Computed values

Task: estimate the PBEsol+DMFT result for Y2PdAg (P4/mmm).
Answer: coefficient of the T-linear term in the electronic heat capacity 6.696 mJ/(mol K²)

Q: What does r²SCAN+rVV10 give for Ni2BiS (Pmma)?
A: The E_hull is 48 meV per atom, the cohesive energy of the solid is 4.11 eV atom⁻¹, the Fermi-level density of states is 0.54 per eV per atom, the bare electronic specific heat coefficient γ is 5.04 mJ/(mol K²), the ρ_calc is 8.48 g/cm3 and the spin-orbit-corrected formation energy per atom is -0.225 eV atom⁻¹.

Q: What does DFT (r2SCAN) give for AgGaAl4S8 (P-42m)?
A: The phonon entropy S_ph(50 K) is 38 J/(mol K), the phonon entropy S_ph(100 K) is 111 J/(mol K), the phonon entropy S_ph(200 K) is 253 J/(mol K), the phonon entropy S_ph(298 K) is 364 J/(mol K), the phonon entropy S_ph(600 K) is 588 J/(mol K) and the phonon entropy S_ph(1000 K) is 763 J/(mol K).

When GdVO4 (zircon type, I41/amd) is measured, the heat capacity is 136.27 J/(mol K) (single crystal, 330 K, Nd-doped).
Task: estimate the DFT (r2SCAN) result for GdVO4 (P4/nbm).
Answer: constant-volume heat capacity at 50 K 17.4 J/(mol K), constant-volume heat capacity at 100 K 48.0 J/(mol K), constant-volume heat capacity at 200 K 89.4 J/(mol K), constant-volume heat capacity at 298 K 111.6 J/(mol K), constant-volume heat capacity at 600 K 136.8 J/(mol K) and constant-volume heat capacity at 1000 K 144.6 J/(mol K)

Task: estimate the DFT (r2SCAN) result for ScSnF7 (P21/c).
Answer: phonon entropy S_ph(50 K) 13.5 J/(mol K), phonon entropy S_ph(100 K) 53.1 J/(mol K), phonon entropy S_ph(200 K) 136.8 J/(mol K), phonon entropy S_ph(298 K) 205.2 J/(mol K), phonon entropy S_ph(600 K) 345.6 J/(mol K) and phonon entropy S_ph(1000 K) 456.3 J/(mol K)

Task: estimate the r²SCAN, harmonic result for LiSbF6 (R-3).
Answer: ω_upper/ω_lower of the lowest phonon gap (r2SCAN, 1 if none) 1.25, zero-point energy (r2SCAN) 58.3 meV per atom and phonon entropy at 298 K calculated with r2SCAN 187.2 J/(mol K)

Task: estimate the DFT (r2SCAN) result for a-Zr0.73W0.27 (remark: a learned potential made the glass).
Answer: DOS(E_F) 1 per eV per atom and bare Sommerfeld coefficient 3.0 ×10⁻⁴ k_B/K per atom

Task: estimate the DFT (r2SCAN) result for La11Mg9Ni4 (Cmmm).
Answer: E_hull 8 meV per atom, cohesive energy of the solid 3.40 eV atom⁻¹, Fermi-level density of states 0.85 per eV per atom, bare electronic specific heat coefficient γ 48.0 mJ/(mol K²) and ρ_calc 4.92 g/cm3

Task: estimate the PBEsol+DMFT result for TaNiGa (P-62m).
Answer: coefficient of the T-linear term in the electronic heat capacity 3.954 mJ/(mol K²)

Task: estimate the DFT (r2SCAN) result for YMgZr2 (P4mm).
Answer: E_hull 103 meV per atom, cohesive energy of the solid 4.26 eV atom⁻¹, Fermi-level density of states 1.03 per eV per atom, bare electronic specific heat coefficient γ 9.68 mJ/(mol K²) and ρ_calc 4.85 g/cm3

Task: estimate the DFT (r2SCAN) result for Rh5Pt6Zn (Immm).
Answer: E_hull 24 meV per atom, cohesive energy of the solid 5.35 eV atom⁻¹, Fermi-level density of states 1.22 per eV per atom, bare electronic specific heat coefficient γ 34.7 mJ/(mol K²), ρ_calc 16.7 g/cm3 and spin-orbit-corrected formation energy per atom -0.120 eV atom⁻¹

Task: estimate the DFT (r2SCAN) result for Tb3GaO6 (Cmc21).
Answer: phonon entropy S_ph(50 K) 15 J/(mol K), phonon entropy S_ph(100 K) 56 J/(mol K), phonon entropy S_ph(200 K) 142 J/(mol K), phonon entropy S_ph(298 K) 214 J/(mol K), phonon entropy S_ph(600 K) 367 J/(mol K) and phonon entropy S_ph(1000 K) 489 J/(mol K)

Task: estimate the DFT (r2SCAN) result for YAuSn (P63mc).
Answer: constant-volume heat capacity at 50 K 34.8 J/(mol K), constant-volume heat capacity at 100 K 58.8 J/(mol K), constant-volume heat capacity at 200 K 70.2 J/(mol K), constant-volume heat capacity at 298 K 72.6 J/(mol K), constant-volume heat capacity at 600 K 74.4 J/(mol K) and constant-volume heat capacity at 1000 K 74.7 J/(mol K)

Q: What does PET-OMAD-S (machine-learned potential) give for ordered YTa0.5Nb0.5O4 (C2)?
A: The average linear CTE at 300 K is 7.761 ppm/°C, the Grüneisen parameter at 300 K is 1.357, the Cp (300 K) is 115.80 J/(mol K) and the absolute entropy at 298.15 K is 114.66 J/(mol K).

Task: estimate the DFT (r2SCAN) result for Ca6Ag2Al (Fmmm).
Answer: E_hull 40 meV per atom, cohesive energy of the solid 2.61 eV atom⁻¹, Fermi-level density of states 0.58 per eV per atom, bare electronic specific heat coefficient γ 12.24 mJ/(mol K²) and ρ_calc 2.87 g/cm3

Q: What does r²SCAN+rVV10 give for SrHI (P4/nmm)?
A: The phonon entropy S_ph(50 K) is 18.6 J/(mol K), the phonon entropy S_ph(100 K) is 44.1 J/(mol K), the phonon entropy S_ph(200 K) is 76.2 J/(mol K), the phonon entropy S_ph(298 K) is 97.5 J/(mol K), the phonon entropy S_ph(600 K) is 141.0 J/(mol K) and the phonon entropy S_ph(1000 K) is 177.0 J/(mol K).

Task: estimate the r²SCAN+rVV10 result for Ag2CuSnSe4 (I-4).
Answer: E_hull 27 meV per atom, cohesive energy of the solid 3.34 eV atom⁻¹, Fermi-level density of states 0.61 per eV per atom, bare electronic specific heat coefficient γ 11.44 mJ/(mol K²), ρ_calc 5.92 g/cm3 and spin-orbit-corrected formation energy per atom -0.242 eV atom⁻¹

Q: What does DFT (r2SCAN) give for HfNb3O6 (R-3)?
A: The phonon entropy S_ph(50 K) is 8 J/(mol K), the phonon entropy S_ph(100 K) is 37 J/(mol K), the phonon entropy S_ph(200 K) is 112 J/(mol K), the phonon entropy S_ph(298 K) is 180 J/(mol K), the phonon entropy S_ph(600 K) is 331 J/(mol K) and the phonon entropy S_ph(1000 K) is 452 J/(mol K).

Q: What does PBEsol+DMFT give for Mn2Fe2Ge2N (C2/m)?
A: The coefficient of the T-linear term in the electronic heat capacity is 58.072 mJ/(mol K²).

Task: estimate the PBEsol+DMFT result for ScRuNiZn (Pmmm).
Answer: coefficient of the T-linear term in the electronic heat capacity 5.024 mJ/(mol K²)

Q: What does DFT (r2SCAN) give for Ti6Ni5Ga (P-1)?
A: The E_hull is 40 meV per atom, the cohesive energy of the solid is 4.91 eV atom⁻¹, the Fermi-level density of states is 0.74 per eV per atom, the bare electronic specific heat coefficient γ is 20.9 mJ/(mol K²) and the ρ_calc is 6.53 g/cm3.

Q: What does DFT (r2SCAN) give for In5Sn6 (C2/m)?
A: The E_hull is 91 meV per atom, the cohesive energy of the solid is 2.78 eV atom⁻¹, the Fermi-level density of states is 0.42 per eV per atom, the bare electronic specific heat coefficient γ is 10.9 mJ/(mol K²), the ρ_calc is 6.96 g/cm3 and the spin-orbit-corrected formation energy per atom is 0.091 eV atom⁻¹.

Q: What does DFT (r2SCAN) give for Ni3Co3S8 (R-3m)?
A: The E_hull is 0.0 meV per atom, the cohesive energy of the solid is 4.23 eV atom⁻¹, the Fermi-level density of states is 0.48 per eV per atom, the bare electronic specific heat coefficient γ is 15.8 mJ/(mol K²) and the ρ_calc is 5.00 g/cm3.

Q: What does DFT (r2SCAN) give for CaAg2Sn (Fm-3m)?
A: The E_hull is 89 meV per atom, the cohesive energy of the solid is 3.11 eV atom⁻¹, the Fermi-level density of states is 0.21 per eV per atom, the bare electronic specific heat coefficient γ is 2.00 mJ/(mol K²), the ρ_calc is 7.24 g/cm3 and the spin-orbit-corrected formation energy per atom is -0.335 eV atom⁻¹.